DFT results

r2SCAN meta-GGA predicts that YTaC2 in Pnma has a formation enthalpy of -0.60 eV atom⁻¹.
HSE06 hybrid DFT gives gamma-Ge3N4 in Fd-3m a formation enthalpy of 0.03 eV atom⁻¹. When Ge3N4 (phase not stated) is measured, the formation enthalpy is -68.2 kJ/mol (298 K).